Calculated properties

* tetragonal Ba2CeMoS6 (P4/mmm, No. 123): PBEsol volume of the conventional unit cell 251.2 Å³, number of formula units Z 1